We ran DFT-r2SCAN on SrIrZn3 (#129) and found that its reflectance at 450 nm is 48 %, its reflectance at 550 nm is 56 %, its reflectance at 633 nm is 54 % and its reflectance at 650 nm is 54 %. When TlCd3(CO3)4 (#155) is calculated with DFT-HSE06, the maximum absolute site-projected moment within Tl spheres is 0.26 μB. We ran r2SCAN+U+rVV10 on CdMn3I8 (#166) and found that its largest magnetic moment from the spin density integrated over an atomic sphere is 4.63 μB. We ran DFT-r2SCAN on V4BC2 (#63) and found that its ⟨V_Bader⟩(V) is 8.8 Å³, its ⟨V_Bader⟩(B) is 12.5 Å³ and its ⟨V_Bader⟩(C) is 10.4 Å³. We ran DFT-r2SCAN on SrAuSn (#187) and found that its bare Drude plasma energy is 4.48 eV, its smallest principal value of unscreened ħω_p is 3.59 eV, its lowest plasmon energy is 2.31 eV, its width of the transparency window above the plasmon is 0.13 eV and its solar-weighted absorptance of an optically thick sample is 44 %. When Ca2MgZnN (P4/mmm) is calculated with DFT-r2SCAN, the zz component of the Ca electric-field-gradient tensor in its principal axis system is -7.33 ×10²¹ V/m², the Ca quadrupolar coupling constant CQ (absolute value) is 7.23 MHz, the frequency of the uppermost Ca NQR line is 1.55 MHz, the zz component of the Mg electric-field-gradient tensor in its principal axis system is -4.92 ×10²¹ V/m² and the magnesium electric field gradient (EFG) asymmetry parameter is 0.01. When TlIn2TaCl8 (#2) is calculated with r2SCAN+rVV10, the Ta–Cl nearest-neighbor distance is 2.33 Å, the In–Cl nearest-neighbor distance is 2.75 Å and the Tl–Cl nearest-neighbor distance is 3.07 Å. When RhCu5 (#12) is calculated with AM05 (remark: doubtful: it includes the strain energy of another functional's geometry), the E_f is 0.03 eV/atom. We ran DFT-r2SCAN on Sr3Ru4Ge4(310) (#217) and found that its surface energy γ is 1.35 J/m^2. We ran MACE-MPA-0 (machine-learned potential) on V2WSi6 (#21) (under uniaxial strain of +2% in the [001] direction, other dimensions fixed) and found that its energy difference ΔE with respect to the unstrained lattice is 7.394 meV per atom and its uniaxial tensile stress (negative in compression) is 8.881 GPa. When oxygen-site carbon adjacent to hafnium-site tungsten in baddeleyite-type HfO2 is calculated with DFT-HSE06 (remark: C_O–W_Hf can rearrange into a lower defect), the metastable charge-state transition level (2+/3+) referenced to the VBM is 2.15 eV, the metastable charge-state transition level (2+/3+) under the CBM is 3.54 eV, the metastable charge-state transition level (+/2+) referenced to the VBM is 2.54 eV, the metastable charge-state transition level (+/2+) under the CBM is 3.15 eV, the metastable charge-state transition level (0/+) referenced to the VBM is 1.93 eV and the metastable charge-state transition level (0/+) under the CBM is 3.75 eV. When Ti2MoGe2 (P4/mbm) is calculated with DFT-r2SCAN, the bulk modulus is 169 GPa.